At the r2SCAN+rVV10 with HSE06 band edges level, La2O2S(0001) deposited on RbHoSe2(0001), coincidence cell 2 (remark: 4f levels left out) shows a valence band lineup (La2O2S measured from RbHoSe2) of -2.76 eV and a conduction band lineup (La2O2S measured from RbHoSe2) of -1.24 eV. According to r2SCAN, a (20-1)-oriented SrZn2F6 surface in C2/m (outermost layer F, subsurface Zn) has a surface formation energy of 0.38 J/m^2. According to r2SCAN+U, rhombohedral CuFeO2 (at T = 600 K) has a third-order force as a percentage of the second-order force for classical thermal displacements of 27, a percentage contribution of four-phonon processes to the scattering of heat-carrying phonons of 27 and a percent of lattice heat conduction due to interband phonon tunneling of 3. According to r2SCAN, Mg6InSn5 in Immm has a shear modulus G of 13.4 GPa, a Young's modulus E of 36.9 GPa, a Poisson ratio of 0.38, a mass per unit volume of 5.06 g/cm3, a bulk modulus B of 50.3 GPa and a universal elastic anisotropy (A_U) of 1.5.